Simulation summary

| formula | space group | case | functional | calculated band gap [eV] | measured |
|---|---|---|---|---|---|
| Lu2W3O12 | Pbcn | - | HSE06 hybrid DFT | 6.2 | - |
| 2H-tin disulfide | No. 164 | (101̄0)-plane biaxial strain: -0.8% | r2SCANh | 2.4 | unstrained SnS2 (P-3m1): band gap = 2.2 eV (298 K, direct) |
| lithium niobate-type magnesium titanate | - | (0001)-plane biaxial strain: -1% | DFT (PBEsol) | 3.5 | unstrained MgTiO3 (R-3): band gap = 3.7 eV (298 K) |
| Ir2S3 | Pbcn | (010) surface, 9.0 Å film | N12-SX | 0.6 | - |
| rhombohedral carbon dioxide (CO₂) | No. 167 | at p = 3 GPa | r2SCAN+D3(BJ) | 7.5 | - |
| rhombohedral intermetallic Ba₈Ir₄CuAu₃ | No. 160 | - | DFT-LDA | 0.0 | - |
| monoclinic GaSeBr₇ | No. 7 | - | GW (G0W0 from PBEsol) | 3.7 | - |
| orthorhombic intermetallic MgGa | No. 65 | - | HSE06 hybrid DFT | 0.0 | - |
| tetragonal intermetallic Ta₂Rh₂CuAu | No. 99 | (1,1) superlattice | DFT (PBEsol) | 0.0 | - |
| rhombohedral K₈OI₃Br₃ | No. 166 | - | HSE06 hybrid DFT | 3.2 | - |
| tetragonal iron vanadium fluoride (FeVF₅) | No. 136 | - | r2SCAN+U | 1.4 | - |
| triclinic C₆H₅IN₂O₂ | No. 2 | - | r2SCAN+rVV10 | 1.6 | - |